| crystal | space group | theory | volume of the conventional unit cell (Z = 1) [Å³] | volume per atom [Å³] |
|---|---|---|---|---|
| Ti₆AgAl | P-6m2 | r2SCAN+SOC | 134.4 | 16.80 |